DFT results

[r2SCAN] Fe3Ga: volume change on formation from the elements = -11.40 %, formation energy (E_form) = -48.76 kJ/mol, energy above competing phases = -28.80 kJ/mol, modulus of elasticity = 162.400 GPa, B0 = 172.6 GPa, G = 60.5 GPa